Computed values

| Compound | Space group | Functional | Unit-cell volume [Å³] | Number of formula units Z | Volume per atom [Å³] |
|---|---|---|---|---|---|
| C$_2$HfSiTi$_2$ | P6$_3$/mmc | DFT-r2SCAN | 154.9 | 2 | 12.91 |